Simulation summary

ScLa$_{2}$ (C2/c)
functional: optB88-vdW
density of states within about 0.2 eV of the Fermi energy: 1.694 states/eV per atom

Na2TlLaF8 (Pmmm)
functional: HSE06
computed band-gap energy: 5.01 eV

Mn$_{2}$CoGe (Imm2)
functional: r²SCAN
magnitude of the Ge quadrupole coupling constant: 12.3 MHz
position of the highest-frequency peak in the germanium NQR spectrum: 2.00 MHz

Ca$_{3}$AlN$_{3}$ (Cmce)
functional: r²SCAN
C11: 176 GPa
C12: 72.7 GPa
C13: 62.5 GPa
C22: 154 GPa
C23: 90.4 GPa
C33: 193 GPa

zinc blende beryllium telluride, -0.5% [001] uniaxial strain
functional: r²SCAN
mean atomic volume: 22.6 Å³/atom

scandium thiophosphate (ScPS$_{4}$) (P$\bar{1}$), S 2p3/2 core-level photoemission
functional: HSE06
VBM-referenced binding energy (BE): 160.39 eV

Mg$_{6}$Se$_{5}$S (C2/m), n-type carriers
functional: r2SCAN with spin–orbit coupling
largest ratio of power factor to scattering time at 300 K: 7.3 ×10¹⁰ W/(m K² s)
largest ratio of power factor to scattering time at 600 K: 20 ×10¹⁰ W/(m K² s)
largest ratio of power factor to scattering time at 900 K: 37 ×10¹⁰ W/(m K² s)

AuCuF$_{6}$ (R$\bar{3}$)
functional: r2SCAN+D3(BJ)
remark: doubtful: the gap is so narrow that the bands may be crossed or inverted
computed lowest direct bandgap: 0.324 eV

LaMg$_{2}$InSn (Cmcm)
functional: r²SCAN
magnitude of the Mg quadrupole coupling constant: 1.94 MHz
position of the highest-frequency peak in the magnesium NQR spectrum: 0.568 MHz
V$_{zz}$(In): 10.6 ×10²¹ V/m²
indium electric field gradient (EFG) asymmetry parameter: 0.63
magnitude of the In quadrupole coupling constant: 197 MHz
position of the highest-frequency peak in the indium NQR spectrum: 31.7 MHz

Cd$_{4}$HgS$_{3}$Te$_{2}$(010) surface (Cm), film thickness 8.6 Å
functional: SCAN+rVV10
remark: doubtful: it includes the strain energy of another functional's geometry
surface formation energy: 0.38 J/m2

Ti$_{3}$Co$_{2}$Pd (P4/mmm)
functional: r²SCAN
Ti–Co nearest-neighbor distance: 2.57 Å
Ti–Pd nearest-neighbor distance: 2.76 Å

EuTl$_{3}$ (P6$_{3}$/mmc)
functional: r²SCAN
magnetic moment per atom: 0.00 Bohr magnetons per atom

Cs$_{3}$H$_{2}$F (Immm)
functional: PBEsol
bulk modulus B$_{0}$: 14 GPa

HfWCS (P$\bar{6}$m2)
functional: HISS
computed band-gap energy: 0.00 eV

AgGaTe$_{2}$O$_{8}$ (C2/m), fixed AgInTe$_{2}$O$_{8}$ cell
functional: HSE06
computed lowest direct bandgap: 2.155 eV

Ac$_{2}$AuIrO$_{8}$ (P$\bar{1}$)
functional: r²SCAN
ΔE to next VB (same spin): 0.13 eV

amorphous aluminum titanium zirconium lanthanum oxide (Al$_{0.29}$Ti$_{0.27}$Zr$_{0.25}$La$_{0.19}$O$_{1.76}$)
functional: r2SCAN+rVV10
remark: a learned potential made the glass; this method failed its lab check; its conductivities tend to be low
κ$_{AF}$ at 600 K: 1.13 W m⁻¹ K⁻¹

MgHgSe$_{2}$ (P$\bar{4}$m2)
functional: r2SCAN50
computed band-gap energy: 3.69 eV

Y2GaTe (R-3m)
functional: PBEsol
elastic modulus C$_{13}$: 51.67 GPa
elastic modulus C$_{33}$: 105.4 GPa
elastic modulus C$_{44}$: 57.06 GPa
Poisson's ratio (Voigt–Reuss–Hill average): 0.297
isotropic aggregate V$_{P}$: 4.223 km/s
polycrystalline shear wave velocity: 2.270 km/s

HfPdNiZn (F$\bar{4}$3m)
functional: OFR2
formation energy: -0.52 eV/atom

Cs$_{2}$Pb$_{2}$Ti$_{2}$O$_{7}$ (P$\bar{3}$m1)
functional: r²SCAN
magnetic moment per atom: 0.00 Bohr magnetons per atom

BeZnGe$_{2}$As$_{4}$ (I$\bar{4}$), As 3d core-level photoemission, reference: arsenic, in space group 166
functional: r²SCAN
VBM-referenced binding energy (BE): 40.71 eV
core-level binding energy shift: -0.99 eV
initial-state contribution to the core-level shift: -1.28 eV
screening contribution to the core-level shift: 0.29 eV

α-aluminum(III) oxide, La$_{\mathrm{Al}}$–Cu$_{\mathrm{i}}$ center
functional: r²SCAN
remark: the host may rearrange around La_Al–Cu_i(-1)
(1+/1−) defect level above the top of the valence band: 6.12 eV

AuPTe (Cm), -2.4% [010] uniaxial strain
functional: HSE06
density of states within about 0.2 eV of the Fermi energy: 0.215 states/eV per atom